Computed values

monoclinic Pb₄SSe₂Te [P2/m, No. 10], biaxial ε_∥ = -1.6%, (001) plane
functional: GFN1-xTB (tight binding)
lowest Γ-point phonon frequency excluding acoustic modes (imaginary reported as negative): -89.17 1/cm

Ga2Al3P5 [R3m], at 4 GPa
functional: DFT (PBEsol)
lowest Γ-point phonon frequency excluding acoustic modes (imaginary reported as negative): 61.80 1/cm
average ε_∞: 9.061
n_avg (long-wavelength limit, mean over directions): 3.010
birefringence (n_e − n_o): -0.017

tetragonal MoPt₂Ni [P4/mmm, No. 123]
functional: r2SCAN meta-GGA
lowest Γ-point phonon frequency excluding acoustic modes (imaginary reported as negative): 90.40 1/cm

hexagonal BiTeF [P6₃mc, No. 186], biaxial ε_∥ = +1%, (0001) plane
functional: DFT (PBEsol)
lowest Γ-point phonon frequency excluding acoustic modes (imaginary reported as negative): 11.56 1/cm
average ε_∞: 9.614
n_avg (long-wavelength limit, mean over directions): 3.101

KSnGaF6 [P312]
functional: PET-MAD-S 1.6 (machine-learned potential)
lowest Γ-point phonon frequency excluding acoustic modes (imaginary reported as negative): -80.85 1/cm

Ba2AuAs [Fm-3m], on the lattice of Ba2AuSb
functional: HSE06 hybrid DFT
lowest Γ-point phonon frequency excluding acoustic modes (imaginary reported as negative): 42.75 1/cm

monoclinic Hg₃In₃As₂PSe₃ [Cm, No. 8], (010) biaxial strain, ε_∥ = +4.5%, ε_⊥ = 0
functional: r2SCAN meta-GGA
lowest Γ-point phonon frequency excluding acoustic modes (imaginary reported as negative): 24.95 1/cm

monoclinic LaYTa₂O₈ [P2, No. 3]
functional: SevenNet-0+D3(BJ) (machine-learned potential)
lowest Γ-point phonon frequency excluding acoustic modes (imaginary reported as negative): 99.10 1/cm

monoclinic Sc₂Te₂Se [Cc, No. 9], +3% [010]/[001] shear strain
functional: DFT (PBEsol)
lowest Γ-point phonon frequency excluding acoustic modes (imaginary reported as negative): 54.19 1/cm

Ti4ZrRh [P4/mmm]
functional: HSE06 hybrid DFT
lowest Γ-point phonon frequency excluding acoustic modes (imaginary reported as negative): 102.8 1/cm

Zr4CoGa [P4/mcc]
functional: PET-OMat-S (machine-learned potential)
lowest Γ-point phonon frequency excluding acoustic modes (imaginary reported as negative): 81.87 1/cm

tetragonal CaSnN₂ [I4̄2d, No. 122]
functional: SOGGA
lowest Γ-point phonon frequency excluding acoustic modes (imaginary reported as negative): 153.6 1/cm

trigonal Sn₂Sb₂STe₄ [P3̄m1, No. 164]
functional: DFT-LDA
lowest Γ-point phonon frequency excluding acoustic modes (imaginary reported as negative): 31.04 1/cm

rhombohedral PdGaO₂ [R3̄m, No. 166]
functional: DFT (PBEsol)
lowest Γ-point phonon frequency excluding acoustic modes (imaginary reported as negative): 137.6 1/cm
300 K lattice-scattering resistivity in the basal plane: 3.106 micro-ohm cm
c-axis resistivity due to electron-phonon scattering at 300 K: 64.61 micro-ohm cm
EPC constant λ: 0.067
electronic mean free path at T = 300 K: 54.66 nm

hexagonal NaAgSe [P6₃/mmc, No. 194]
functional: DFT (PBEsol)
lowest Γ-point phonon frequency excluding acoustic modes (imaginary reported as negative): -25.39 1/cm

rhombohedral LaNiCu₂ [R3̄m, No. 166]
functional: SevenNet-0 (machine-learned potential)
lowest Γ-point phonon frequency excluding acoustic modes (imaginary reported as negative): 79.53 1/cm

dolomite-type BaB₂SnO₆, biaxial ε_∥ = -0.5%, (0001) plane
functional: r2SCAN meta-GGA
lowest Γ-point phonon frequency excluding acoustic modes (imaginary reported as negative): 93.95 1/cm
average ε_∞: 3.041
n_avg (long-wavelength limit, mean over directions): 1.744
birefringence (n_e − n_o): -0.096

trigonal Zr₃Pt₂ [P3̄m1, No. 164]
functional: PET-MAD-S 1.6 (machine-learned potential)
remark: doubtful: it relaxed to a cell whose proportions differ from the given one's by over 8%
lowest Γ-point phonon frequency excluding acoustic modes (imaginary reported as negative): 74.07 1/cm

trigonal HfTi₃Si₂C₆ [P3m1, No. 156], biaxial ε_∥ = -0.75%, (0001) plane
functional: r2SCAN meta-GGA
lowest Γ-point phonon frequency excluding acoustic modes (imaginary reported as negative): 31.50 1/cm

rhombohedral SrAg₂Ga [R3̄m, No. 166], -0.8% uniaxial deformation along [11̄00]
functional: DFT (PBEsol)
lowest Γ-point phonon frequency excluding acoustic modes (imaginary reported as negative): 47.21 1/cm

tetragonal KMnTe₂ [I4̄m2, No. 119]
functional: r2SCAN meta-GGA
remark: doubtful: it relaxed to a cell whose proportions differ from the given one's by over 8%
lowest Γ-point phonon frequency excluding acoustic modes (imaginary reported as negative): 51.74 1/cm

tetragonal Pb₆ZnTe₇ [I4/mmm, No. 139]
functional: DFT (PBEsol)
lowest Γ-point phonon frequency excluding acoustic modes (imaginary reported as negative): -103.3 1/cm

rhombohedral NaAlS₂ [R3̄m, No. 166]
functional: DFT (PBEsol)
lowest Γ-point phonon frequency excluding acoustic modes (imaginary reported as negative): -102.5 1/cm

2H-NbS₂, +6.75% [11̄00]/[0001] shear strain
functional: r²SCAN+D3(BJ)
lowest Γ-point phonon frequency excluding acoustic modes (imaginary reported as negative): 21.88 1/cm

cubic GaNbO₄ [F4̄3m, No. 216], +1.5% uniaxial deformation along [110]
functional: DFT (PBEsol)
lowest Γ-point phonon frequency excluding acoustic modes (imaginary reported as negative): 25.98 1/cm
average ε_∞: 2.462
n_avg (long-wavelength limit, mean over directions): 1.569

tetragonal CuHg₂GaSe₄ [I4̄2m, No. 121]
functional: r2SCAN meta-GGA
lowest Γ-point phonon frequency excluding acoustic modes (imaginary reported as negative): 32.02 1/cm
orientation-averaged phonon thermal conductivity at 300 K: 1.161 W m-1 K-1
lattice thermal conductivity perpendicular to the c axis at 300 K: 1.357 W m-1 K-1
mean phonon thermal conductivity κ_ph at 300 K, excluding phonon-isotope scattering: 1.168 W m-1 K-1

ScTiIr [P-62m]
functional: HSE06 hybrid DFT
lowest Γ-point phonon frequency excluding acoustic modes (imaginary reported as negative): -33.02 1/cm

hexagonal Na₂AgAuSe₂ [P6̄m2, No. 187]
functional: DFT (PBEsol)
lowest Γ-point phonon frequency excluding acoustic modes (imaginary reported as negative): 32.55 1/cm

trigonal Mg₂Zn₂S₃Se [P3m1, No. 156], uniaxial strain ∥ [112̄0]: +2%, transverse dimensions constant
functional: DFT (PBEsol)
lowest Γ-point phonon frequency excluding acoustic modes (imaginary reported as negative): 40.71 1/cm
average ε_∞: 5.329
n_avg (long-wavelength limit, mean over directions): 2.308

tetragonal HfTiNbIn [P4mm, No. 99]
functional: MACE-MPA-0 (machine-learned potential)
lowest Γ-point phonon frequency excluding acoustic modes (imaginary reported as negative): 98.02 1/cm

monoclinic NiTi, -1% uniaxial deformation along [100]
functional: DFT (PBEsol)
lowest Γ-point phonon frequency excluding acoustic modes (imaginary reported as negative): 155.5 1/cm

tetragonal YPt₃P [P4mm, No. 99], biaxial ε_∥ = -2%, (001) plane
functional: r2SCAN meta-GGA
lowest Γ-point phonon frequency excluding acoustic modes (imaginary reported as negative): 77.96 1/cm